Calculations on AlIrY (P-62m) with PET-OMAD-S (machine-learned potential) yield a compression modulus of 123 GPa.
Calculations on GdKGeS4 (P21) with r²SCAN+rVV10 yield a compression modulus of 29 GPa.
With r2SCAN meta-GGA, we obtain for Na2Mg3(SO4)3(OH)2·4H2O (Cmc21) a compression modulus of 17 GPa.
With GGA-PBEsol, we obtain for ZnSr2TeO6 (C2/m) a compression modulus of 135 GPa.